{"compound": "In2TeSe2", "space_group": "I41md", "method": "r2SCAN+rVV10", "phonon free energy at 50 K [meV per atom]": 21, "phonon free energy at 100 K [meV per atom]": 13, "phonon free energy at 200 K [meV per atom]": -16, "phonon free energy at 298 K [meV per atom]": -56, "phonon free energy at 600 K [meV per atom]": -224, "phonon free energy at 1000 K [meV per atom]": -506}
{"compound": "monoclinic AgGaSeS", "space_group": "Cc", "method": "r2SCAN", "volume [A^3/atom]": 23.1}
{"compound": "monoclinic Sc2HfTiP4", "space_group": "P2/m", "method": "r2SCAN", "stiffness matrix element C46 [GPa]": 29.4}
{"compound": "P-3m1 Ge2As2Te5(0001)/Pnma CaH2(001) stack", "method": "r2SCAN+rVV10 with HSE06 band edges", "valence band step from the substrate to the film [eV]": 0.81, "conduction band step from the substrate to the film [eV]": -2.87}
{"compound": "CsTaTeO6", "space_group": "P4122", "system": "elements: metals", "method": "PBEsol", "lowest E_f (antisite pair) [eV]": 0.20}
{"compound": "Cmcm ZrSi2(010) on Fm-3m SrO(100)", "method": "r2SCAN+rVV10", "remark": "this method failed a lab check: work of separation", "ideal work of separation [J m-2]": 2.25}
{"compound": "NaTlPaCl6", "space_group": "P-31c", "method": "r2SCAN+rVV10", "formation energy [eV atom⁻¹]": -2.02}
{"compound": "21R-silicon carbide", "system": "+2.25% shear strain between [1-100] and [11-20]", "method": "PBEsol", "directionally averaged hole effective mass (harmonic mean) [m0]": 0.673, "strain energy Es [meV per atom]": 3.101, "stress in shear [GPa]": 4.266, "experimental value": "unstrained SiC (phase not stated): hole mass = 1 m_e"}
{"compound": "Na3LiTeO5", "space_group": "P-1", "method": "r2SCAN", "nearest-neighbour Te–O distance [angstrom]": 1.87, "nearest-neighbour Li–O distance [angstrom]": 2.01, "nearest-neighbour Na–O distance [angstrom]": 2.25}
{"compound": "rhombohedral Zr3N4 (zirconium(IV) nitride)", "space_group": "R-3m", "system": "+0.8% biaxial strain in the (0001) plane", "method": "r2SCAN", "wavenumber of the lowest-lying optical phonon at the Brillouin zone centre (negative if imaginary) [cm⁻¹]": 73.12}
{"compound": "triclinic C14H13Ag2NO5P2", "space_group": "P-1", "method": "HSE06", "calculated lowest direct bandgap [eV]": 4.19, "bandgap calculated with spin–orbit coupling (SOC) [eV]": 4.09}
{"compound": "rhombohedral SrZrP2(0001) slab", "space_group": "R-3m", "system": "outermost layer a half layer of Sr, subsurface P", "method": "r2SCAN", "mean in-plane tensile surface stress [N/m]": 0.3}
{"compound": "monoclinic Au8GaSi2", "space_group": "C2/m", "method": "r2SCAN", "average Bader charge of Au [e]": -0.35, "average Bader charge of Ga [e]": 0.78, "average Bader charge of Si [e]": 1.00}
{"compound": "MgSiO2(CO3)", "space_group": "P1", "method": "r2SCAN+rVV10", "formation energy [eV atom⁻¹]": -2.51}
{"compound": "hexagonal YGaO3", "space_group": "P6_3cm", "method": "r2SCAN", "εs": 12.4}
{"compound": "orthorhombic Ti5Te(100) slab", "space_group": "Cmmm", "system": "8.1 Å film", "method": "LDA", "remark": "doubtful: it includes the strain energy of another functional's geometry", "surface formation energy [J m-2]": 1.68}
{"compound": "orthorhombic WV3N4", "space_group": "Cmm2", "method": "r2SCAN", "electron-phonon coupling parameter": 0.133, "conduction-electron mean free path at room temperature [nm]": 16.61}
{"compound": "hexagonal Na3As (sodium arsenide)", "space_group": "P6_3/mmc", "method": "HSE06+SOC", "undoped electrical conductivity over relaxation time at 600 K [×10¹⁸ per Ω m s]": 0.0085, "undoped electrical conductivity over relaxation time at 900 K [×10¹⁸ per Ω m s]": 0.14}
{"compound": "Nowotny–Juza lithium zinc nitride", "method": "r2SCAN", "average phonon frequency of the Li atoms [cm⁻¹]": 464, "average phonon frequency of the Zn atoms [cm⁻¹]": 173, "average phonon frequency of the N atoms [cm⁻¹]": 456}
{"compound": "trigonal Mn2Fe3Al4", "space_group": "P-3m1", "system": "at 12 GPa", "method": "LDA", "mean density of states in a window of roughly ±0.2 eV centred on EF [states/eV per atom]": 0.961, "spin polarisation near the Fermi level [%]": -18.18, "largest local spin magnetic moment μ_spin [Bohr magnetons]": 1.240}
{"compound": "cubic Ba2TlTaO6", "space_group": "Fm-3m", "method": "r2SCAN", "volume [A^3/atom]": 15.0}
{"compound": "cubic MnNi4In", "space_group": "F-43m", "method": "r2SCAN+SOC", "μ₀M_spin [T]": 0.90}
{"compound": "langasite-type lanthanum gallogermanate", "method": "r2SCAN", "largest electronic linear electro-optic coefficient r^el [pm/V]": 0.65}
{"compound": "La6Zn2In", "space_group": "Immm", "method": "r2SCAN", "smallest zinc–zinc separation d_min [angstrom]": 2.58, "nearest-neighbour La–Zn distance [angstrom]": 3.08, "nearest-neighbour La–In distance [angstrom]": 3.36}